DFT results

## Se [P3121]
PBE+D3(BJ) results
volume of the conventional unit cell (3 atoms): 73.33 Å³

## La2Au3Ga6 [P-62m]
r2SCAN results
cell volume: 230.8 Å³
number of atoms in the cell: 11
volume per atom: 20.98 Å³